Simulation summary

At the r²SCAN level, tetragonal strontium yttrium tin nitride (Sr2YSnN3) (P4_2/mcm) shows a unit cell volume of 549.4 Å³ and a number of atoms in the cell of 28.

At the r²SCAN level, tetragonal Lu-Pt-Pb compound Lu2Pt2Pb (P4_2/mnm) shows a unit cell volume of 426.0 Å³ and a number of formula units Z of 4.

At the r²SCAN level, monoclinic manganese ruthenium phosphide (MnRuP4) (P2/m) shows a conventional cell volume of 83.89 Å³ and a number of formula units Z of 1.

At the GGA-PBEsol level, tetragonal Mo-Pd compound MoPd3 (I4/mmm) shows a unit-cell volume (Z = 2) of 116.0 Å³.